crystal	symmetry	system	method	cubic forces at classical thermal displacements percent of harmonic	four phonon percent of heat carrying phonons scattering	tunnelling percent of conductivity
hexagonal BiNSr3	P63/mmc	at 600 kelvin	r2SCAN+rVV10	22	22	11
GePS	Pnna	at 600 K	r2SCAN+rVV10	21	18	5
orthorhombic Ba2Fe2O5	Imma	at 300 kelvin	r2SCAN+U	17	15	26
tetragonal AsCrO6Sn	P42nm	at 300 kelvin	r2SCAN+U	12	3	1
Y4Al2O9	P21/c	at 300 K	r2SCAN meta-GGA	14	10	22
cubic CdIn2S4	-	at 600 kelvin	r2SCAN meta-GGA	27	16	12
trigonal AlCu2O4Sc	P-3m1	at 300 kelvin	r2SCAN meta-GGA	17	13	2
monoclinic CaO6RuSrY	Pc	at 600 kelvin	r2SCAN meta-GGA	21	18	40
monoclinic HfO4V	P2/c	at 600 kelvin	r2SCAN+U	18	8	16
orthorhombic BiO7Y3	Cmcm	at 300 kelvin	r2SCAN meta-GGA	14	19	21
LaGaTeO6	P-31c	at 300 K	r2SCAN meta-GGA	13	4	5
orthorhombic NbPt3	Pmmn	at 600 kelvin	r2SCAN meta-GGA	23	13	8
triclinic Co3Mg2O8	P-1	at 600 kelvin	r2SCAN+U	20	9	7
rhombohedral BaCoO8P2	R-3	at 600 kelvin	r2SCAN+U	21	11	16
GeSbTe3	R-3	at 600 K	r2SCAN+rVV10	27	13	16
scheelite-type HoO4V	-	at 300 kelvin	r2SCAN meta-GGA	14	3	5